Formula  Space group  Theory  Remark  Result
BiSnPd12As2  P2/m  DFT (PBEsol)  -  cell volume (16 atoms) 249.6 Å³; volume per atom 15.60 Å³
ZnHgAl  P4/nmm  PET-OMAD-S (machine-learned potential)  -  cell volume 109.7 Å³; number of formula units Z 2; volume per atom 18.29 Å³
Hf3TiSn8  P422  DFT (PBEsol)  -  cell volume 283.3 Å³; number of formula units Z 1; volume per atom 23.61 Å³
SiC  P3m1  r2SCAN meta-GGA  -  cell volume (Z = 32) 670.1 Å³
BiTiHf2  Cmcm  DFT (PBEsol)  -  cell volume (16 atoms) 348.4 Å³
ZrOSe  P4/nmm  r2SCAN meta-GGA  -  cell volume 90.13 Å³; number of formula units Z 2
SrMg2As2  P-3m1  SCAN  -  cell volume 124.9 Å³; number of formula units Z 1
NaZnCdInS4  Cm  r2SCAN meta-GGA  -  cell volume (Z = 2) 386.8 Å³
La2RhCuSb4  P-4m2  DFT (PBEsol)  -  cell volume (8 atoms) 194.8 Å³
SiGe5P8  Pm  r2SCAN meta-GGA  -  cell volume 318.6 Å³; number of atoms in the cell 14
SnGeS2Se2  Cm  rev-vdW-DF2  -  cell volume (12 atoms) 275.9 Å³
WMo3O12  Pm  rev-vdW-DF2  -  cell volume 204.0 Å³; number of formula units Z 1
t-ZrO2  -  PET-MAD-S 1.6 (machine-learned potential)  -  cell volume (Z = 2) 67.85 Å³
SnZnAsP  R3m  r2SCAN meta-GGA  -  cell volume (hexagonal axes, Z = 3) 287.5 Å³; volume per atom 23.96 Å³
UIr3  Pm-3m  PET-MAD-S 1.6 (machine-learned potential)  -  cell volume (4 atoms) 65.50 Å³
Cu2BaO3  Cmmm  r2SCAN meta-GGA  -  cell volume (Z = 2) 179.2 Å³
Sn3SSe3Te2  P3m1  BEEF-vdW  -  cell volume 277.2 Å³; number of atoms in the cell 9; volume per atom 30.80 Å³
AsF4I  P4/nmm  PBE+D3(BJ)  -  cell volume (Z = 2) 253.8 Å³; volume per atom 21.15 Å³
Nb4Co2Na2O13  C2/m  PBE+U  -  cell volume (Z = 2) 585.9 Å³
In2PtCa  Cmcm  r2SCAN meta-GGA  -  cell volume (Z = 4) 362.4 Å³
MnNaO2  P-1  CHGNet 0.3.0 (machine-learned potential)  -  cell volume 45.14 Å³; number of atoms in the cell 4
YAgF4  P4/mmm  PBE0  -  cell volume 86.88 Å³; number of formula units Z 1
Au6As2O6SeS  R3  DFT (PBEsol)  -  cell volume (hexagonal axes) 897.4 Å³; number of formula units Z 3
Cs3Sr2Ta3O10  P21/m  r2SCAN+rVV10  -  cell volume 1644 Å³; number of atoms in the cell 72; volume per atom 22.83 Å³
cubic CaGeO3 perovskite  Pm-3m  AFQMC  -  cell volume 52.07 Å³; number of formula units Z 1
Al2B3P5  Imm2  r2SCAN meta-GGA  -  cell volume (20 atoms) 296.6 Å³
NiPd2Fe8Mn  Pmm2  HSE06 hybrid DFT  doubtful: the cell isn't fully relaxed  cell volume (12 atoms) 160.4 Å³
SnInSr  P6_3/mmc  r2SCAN meta-GGA  -  cell volume 379.0 Å³; number of formula units Z 4; volume per atom 31.58 Å³
PtAcH2  R-3m  r2SCAN meta-GGA  -  cell volume (hexagonal axes) 206.6 Å³; number of atoms in the cell 12
Al3Pd4Ge  R3  r2SCAN meta-GGA  -  cell volume (hexagonal axes) 349.7 Å³; number of atoms in the cell 24
AgPtTi  P4/nmm  r2SCAN meta-GGA  -  cell volume (6 atoms) 97.70 Å³; volume per atom 16.28 Å³
Au2ScHgSi2  Amm2  DFT (PBEsol)  -  cell volume 214.3 Å³; number of formula units Z 2